Simulation summary

formula; symmetry; case; functional; remark; result
Pt6Cu5Sn; #65; -; r2SCAN; -; "number of electrons in occupied 5p states per Sn atom 2.7; centroid of the occupied Sn 5p PDOS (EF = 0) -4.98 eV"
Sn4GeTe4Se; #160; -; r2SCAN+SOC; The undoped crystal's own electrons and holes change the coefficient by 10 μV/K or more up to 10¹⁸ per cm³ at 300 K, up to 10¹⁹ at 600 K and up to 10²⁰ at 900 K, and the second set's often at heavier doping and lower temperature too. Those values, of which some even have their sign reversed, hang on the gap, and on giving electrons and holes the same relaxation time. r2SCAN usually makes a gap too narrow. HSE06 gives these bands a gap of 0.17 eV; "thermopower S (undoped, T = 300 K) -27 μV/K; thermopower S (undoped, T = 600 K) -47 μV/K"
NaLiInF5; C2/c; -; HSE06; -; theoretical VBM–CBM gap 7.27 eV
NiPtO3; #148; at 600 K; r2SCAN+U; -; "a-axis lattice thermal conductivity of a single 100 nm grain 8.2 W m⁻¹ K⁻¹; lattice thermal conductivity along the b axis within a single 100 nm grain 8.2 W m⁻¹ K⁻¹; κL along c in a single 100 nm grain 5.2 W m⁻¹ K⁻¹"
CuSc5Se4; I4/m; -; r2SCAN; -; "nearest-neighbour Cu–Sc distance 2.58 Å; nearest-neighbour Sc–Se distance 2.72 Å"
(001) Ba3Ga2N4 surface; #52; top layer 3 Ba, then 2 N, from the bulk band edges; HSE06; -; surface ionization energy 2.41 eV
Ca2InBi5; #65; -; r2SCAN+rVV10; -; volume per atom 29.4 Å³/atom
Mg3Pd2CuIn3; P-62m; -; r2SCAN; -; D(EF) 0.33 per eV per atom
Cs3Mo6O2(PO4)2(P2O7)4; #2; -; r2SCAN+U; -; "C11 213 GPa; C12 19.2 GPa; C13 16.3 GPa; C22 70.5 GPa; C23 16.7 GPa; C33 92.8 GPa"
C6H4O4N2·H2O; #2; -; HSE06; -; theoretical VBM–CBM gap 3.85 eV
TaZnGa2; #123; -; r2SCAN; -; volume per atom 15.3 Å³/atom
MgAg2Sn; #123; -; HSE06; -; ΔHf -0.12 eV atom⁻¹